Q: What does DFT (LDA) give for Pb4P2S5Te2 (R-3m)?
A: The conventional cell volume (hexagonal axes) is 936.9 Å³, the number of atoms in the cell is 39 and the volume per atom is 24.02 Å³.

Task: estimate the MACE-MPA-0 (machine-learned potential) result for Zn<sub>2</sub>PbSn (#6) (remark: doubtful).
Answer: conventional cell volume 92.28 Å³ and number of formula units Z 1

Task: estimate the MACE-MPA-0 (machine-learned potential) result for Cs4BiNbCl12 (P-3m1).
Answer: conventional cell volume 723.2 Å³ and number of atoms in the cell 18

Task: estimate the SevenNet-0 (machine-learned potential) result for Cd<sub>2</sub>TaNbO<sub>7</sub> (#8).
Answer: conventional cell volume (Z = 2) 357.7 Å³

Q: What does EAM (force field) give for Fe<sub>2</sub>CoPtNi<sub>4</sub> (#25)?
A: The conventional cell volume (8 atoms) is 90.83 Å³.

Q: What does DFT-r2SCAN give for Ba<sub>2</sub>Ni<sub>2</sub>CuN<sub>2</sub> (#64)?
A: The conventional cell volume (28 atoms) is 552.2 Å³.

Task: estimate the DFT (LDA) result for La<sub>2</sub>NiGa (#123).
Answer: conventional cell volume 90.01 Å³ and number of formula units Z 1

Q: What does DFT-r2SCAN give for Nb2WMo (Fm-3m)?
A: The conventional cell volume is 267.8 Å³, the number of atoms in the cell is 16 and the volume per atom is 16.74 Å³.

Q: What does PET-MAD-S 1.6 (machine-learned potential) give for CdSnO3 (Pnma)?
A: The conventional cell volume is 242.4 Å³ and the number of atoms in the cell is 20.

Task: estimate the PET-OMat-S (machine-learned potential) result for Pt<sub>2</sub>CoAl<sub>3</sub> (#123).
Answer: conventional cell volume 81.99 Å³, number of formula units Z 1 and volume per atom 13.66 Å³

Task: estimate the PET-OMAD-S (machine-learned potential) result for ZnCdV<sub>2</sub>O<sub>7</sub> (#5).
Answer: conventional cell volume 284.0 Å³ and number of formula units Z 2

Q: What does r²SCAN+D3(BJ) give for Au3CuIn2Sn6 (P-3m1)?
A: The conventional cell volume is 285.2 Å³ and the number of formula units Z is 1.

Task: estimate the r²SCAN+rVV10 result for K3Tl(TeO3)2 (P-3).
Answer: conventional cell volume 237.2 Å³, number of formula units Z 1 and volume per atom 19.77 Å³

Task: estimate the DFT (LDA) result for Fe<sub>5</sub>Sn (#164).
Answer: conventional cell volume 71.52 Å³ and number of atoms in the cell 6

Q: What does DFT-PBE give for LiTaW3B5 (P-1)?
A: The conventional cell volume is 207.4 Å³ and the number of formula units Z is 2.

Q: What does DFT-PBEsol give for Ge<sub>3</sub>Hf<sub>3</sub>N<sub>8</sub> (#6)?
A: The conventional cell volume (Z = 1) is 198.4 Å³.

Q: What does DFT-r2SCAN give for RhOF (P21/c)?
A: The conventional cell volume is 133.3 Å³ and the number of atoms in the cell is 12.

Task: estimate the LAK result for VMo2CrN4 (P-3m1).
Answer: conventional cell volume (Z = 1) 76.23 Å³

Q: What does DFT-r2SCAN give for Ag2SnS2Se (Cmc21)?
A: The conventional cell volume (Z = 4) is 614.6 Å³ and the volume per atom is 25.61 Å³.

Task: estimate the MS1 result for B<sub>2</sub>Al<sub>2</sub>NAs<sub>3</sub> (#5).
Answer: conventional cell volume (16 atoms) 237.2 Å³

Q: What does r²SCAN+rVV10 give for AgAu2NpSe6 (C2/m)?
A: The conventional cell volume (Z = 4) is 1013 Å³.

Q: What does DFT-PBE give for Rb<sub>2</sub>Li<sub>2</sub>SiS<sub>4</sub> (#21)?
A: The conventional cell volume (18 atoms) is 463.9 Å³ and the volume per atom is 25.77 Å³.

Q: What does DFT-r2SCAN give for cubic perovskite barium ruthenium trioxide?
A: The conventional cell volume is 65.14 Å³, the number of formula units Z is 1 and the volume per atom is 13.03 Å³.

Q: What does PET-OMAD-S (machine-learned potential) give for CuPt-ordered InGaSb<sub>2</sub>?
A: The conventional cell volume (hexagonal axes) is 379.0 Å³ and the number of formula units Z is 3.

Q: What does DFT-r2SCAN give for MgHfZn2 (P4/mmm)?
A: The conventional cell volume (4 atoms) is 69.44 Å³ and the volume per atom is 17.36 Å³.

Task: estimate the DFT-r2SCAN result for La<sub>2</sub>Ni<sub>5</sub>C<sub>3</sub> (#127).
Answer: conventional cell volume (Z = 2) 275.6 Å³

Q: What does DFT-PBEsol give for BaCaAs<sub>2</sub> (#187)?
A: The conventional cell volume is 122.4 Å³ and the number of formula units Z is 1.

Q: What does DFT-PBEsol give for TaRu5Al4 (P4/mmm)?
A: The conventional cell volume is 137.2 Å³ and the number of formula units Z is 1.

Q: What does r²SCAN+U give for Ra<sub>2</sub>La<sub>2</sub>Mn<sub>4</sub>O<sub>11</sub> (#65)?
A: The conventional cell volume (38 atoms) is 504.3 Å³.

Q: What does DFT-PBEsol give for YPo (#225)?
A: The conventional cell volume (8 atoms) is 244.5 Å³ and the volume per atom is 30.56 Å³.

Task: estimate the DFT-PBE result for MgZn<sub>2</sub>O<sub>3</sub> (#44).
Answer: conventional cell volume 147.7 Å³ and number of atoms in the cell 12

Q: What does r²SCAN+rVV10 give for LiMgI<sub>3</sub> (#12)?
A: The conventional cell volume (Z = 4) is 632.6 Å³ and the volume per atom is 31.63 Å³.